Simulation summary

ordered Hf₀.₂₅Ti₀.₇₅Mn (space group P4/mmm, No. 123) / r²SCAN / interband contribution to ε2 at 3 eV 15 / interband contribution to ε2 at 5 eV 9.7
Rh₃FeMg₂ (space group P4/mmm, No. 123) / r²SCAN / interband contribution to ε2 at 3 eV 14 / interband contribution to ε2 at 5 eV 5.1
La8As3NSe4 (space group R-3m) / r²SCAN+rVV10 / interband contribution to ε2 at 0.5 eV 22 / interband contribution to ε2 at 0.75 eV 12 / interband contribution to ε2 at 1 eV 4.9 / interband contribution to ε2 at 1.25 eV 2.5 / interband contribution to ε2 at 1.5 eV 1.4 / interband contribution to ε2 at 2 eV 1.2
Ni₆Ce₃Si₂ (space group Im3̄m, No. 229) / r²SCAN / interband contribution to ε2 at 0.5 eV 81 / interband contribution to ε2 at 0.75 eV 66 / interband contribution to ε2 at 1 eV 41 / interband contribution to ε2 at 1.25 eV 30 / interband contribution to ε2 at 1.5 eV 33 / interband contribution to ε2 at 2 eV 25
Hf2NiP (space group P21/m) / r²SCAN / interband contribution to ε2 at 3 eV 13 / interband contribution to ε2 at 5 eV 11
Ag₃Pt₂La₂ (space group C2/m, No. 12) / r²SCAN / interband contribution to ε2 at 0.5 eV 60 / interband contribution to ε2 at 0.75 eV 40 / interband contribution to ε2 at 1 eV 29 / interband contribution to ε2 at 1.25 eV 22 / interband contribution to ε2 at 1.5 eV 16 / interband contribution to ε2 at 2 eV 14
InRu₃Ta₂ (space group P4/mmm, No. 123) / r²SCAN / interband contribution to ε2 at 0.5 eV 35 / interband contribution to ε2 at 0.75 eV 21 / interband contribution to ε2 at 1 eV 15 / interband contribution to ε2 at 1.25 eV 17 / interband contribution to ε2 at 1.5 eV 21 / interband contribution to ε2 at 2 eV 23
ordered TiMnFeGe₀.₅Si₀.₅ (space group P4̄m2, No. 115) / r²SCAN / interband contribution to ε2 at 0.5 eV 38 / interband contribution to ε2 at 0.75 eV 36 / interband contribution to ε2 at 1 eV 25 / interband contribution to ε2 at 1.25 eV 18 / interband contribution to ε2 at 1.5 eV 18 / interband contribution to ε2 at 2 eV 23